Computed values

Q: What does DFT (r2SCAN) give for EuPd2As2 (I4/mmm)?
A: The formation energy from the elements is -0.88 eV atom⁻¹.

Q: What does vdW-DF-cx give for Ti2RuRhCo2Al2 (P-4m2) (remark: doubtful: it includes the strain energy of another functional's geometry)?
A: The formation energy from the elements is -0.78 eV atom⁻¹.

Task: estimate the AM05 result for ordered Sn0.375Ge0.25Si0.375 (P3m1).
Answer: formation energy from the elements 0.17 eV atom⁻¹

Q: What does DFT (r2SCAN) give for Sc6Pd2In (Immm)?
A: The formation energy from the elements is -0.56 eV atom⁻¹.

Task: estimate the r2SCAN+rVV10 result for Rb2CuMgCl5 (Cmc21).
Answer: formation energy from the elements -1.90 eV atom⁻¹

Q: What does DFT (r2SCAN) give for BiCoSe2 (R-3m)?
A: The formation energy from the elements is -0.28 eV atom⁻¹.

Q: What does DFT (r2SCAN) give for Mo6AlPt (Pm-3) (superlattice period 1 + 1)?
A: The formation energy from the elements is -0.20 eV atom⁻¹.

Q: What does DFT (r2SCAN) give for Co5Pd3 (P4/mmm)?
A: The formation energy from the elements is 0.00 eV atom⁻¹.

Q: What does DFT-PBEsol give for lutetium mononitride (LuN) (Fm-3m)?
A: The formation energy from the elements is -1.94 eV atom⁻¹.
As measured, it has a formation enthalpy of -72.2 kcal/mol (NaCl type).

Q: What does BEEF-vdW give for ordered Sc2Te1.75S1.25 (C2) (remark: doubtful: it includes the strain energy of another functional's geometry)?
A: The formation energy from the elements is -1.49 eV atom⁻¹.

Q: What does HSEsol give for Th7Rh3 (P63mc)?
A: The formation energy from the elements is -0.69 eV atom⁻¹.
Measurements on it find a formation enthalpy of -757.3 kJ/mol (hexagonal, 298 K).

Task: estimate the r2SCAN+rVV10 result for C8H8Br2O2 (P21/c).
Answer: formation energy from the elements -0.17 eV atom⁻¹

Task: estimate the r2SCAN+rVV10 result for Ni2Bi (Pnma).
Answer: formation energy from the elements 0.23 eV atom⁻¹

Q: What does DFT (r2SCAN) give for Ba3InGe (Fmmm)?
A: The formation energy from the elements is -0.55 eV atom⁻¹.

Task: estimate the MACE-MPA-0 (machine-learned potential) result for HfPtGa2 (Cmcm).
Answer: formation energy from the elements -0.72 eV atom⁻¹

Task: estimate the DFT (r2SCAN) result for K3BiHg2O6 (C2/m).
Answer: formation energy from the elements -1.12 eV atom⁻¹

Task: estimate the DFT-PBEsol result for Mg2PtAuSnSb (R3m).
Answer: formation energy from the elements -0.58 eV atom⁻¹

Q: What does DFT (r2SCAN) give for Mg3Pt2Sn (Pmc21)?
A: The formation energy from the elements is -0.66 eV atom⁻¹.

Task: estimate the DFT (r2SCAN) result for CuMgPdF6 (P42nm).
Answer: formation energy from the elements -2.32 eV atom⁻¹

Task: estimate the r2SCAN+rVV10 result for Cs2Zr7CCl18 (R-3).
Answer: formation energy from the elements -2.18 eV atom⁻¹

Task: estimate the DFT-PBEsol result for Ba2HgSn (P4/mmm).
Answer: formation energy from the elements -0.60 eV atom⁻¹

Q: What does r2SCAN+U give for CuFeIrO6 (P-31c)?
A: The formation energy from the elements is -0.91 eV atom⁻¹.

Q: What does DFT (LDA) give for CdGa2SnAs4 (I-42m)?
A: The formation energy from the elements is -0.18 eV atom⁻¹.

Q: What does DFT (r2SCAN) give for Ti2CuGa (P4/mmm)?
A: The formation energy from the elements is -0.34 eV atom⁻¹.

Task: estimate the DFT (r2SCAN) result for BeAg2IBr3 (Cm).
Answer: formation energy from the elements -0.78 eV atom⁻¹

Task: estimate the mBEEF result for Cu3PSe4 (Pmn21) (remark: doubtful: it includes the strain energy of another functional's geometry).
Answer: formation energy from the elements -0.14 eV atom⁻¹

Task: estimate the DFT (r2SCAN) result for tungstic oxide (WO3) (Pbcm).
Answer: formation energy from the elements -2.31 eV atom⁻¹
Measurements on WO3 (monoclinic, P21/c) find a formation enthalpy of -842.7 kJ/mol (298 K).

Task: estimate the r2SCAN+D4 result for ZnCd2Se3 (Cc) (remark: doubtful: it includes the strain energy of another functional's geometry).
Answer: formation energy from the elements -0.77 eV atom⁻¹

Q: What does hybrid DFT (HSE06) give for HfPdAl2 (P4/mmm)?
A: The formation energy from the elements is -0.67 eV atom⁻¹.

Q: What does DFT (r2SCAN) give for WRh2Ir (Amm2)?
A: The formation energy from the elements is -0.32 eV atom⁻¹.

Q: What does DFT (r2SCAN) give for monoclinic potassium erbium double tungstate?
A: The formation energy from the elements is -2.79 eV atom⁻¹.

Task: estimate the r2SCAN+rVV10 result for Ba2BiCuS5 (Cmc21).
Answer: formation energy from the elements -1.22 eV atom⁻¹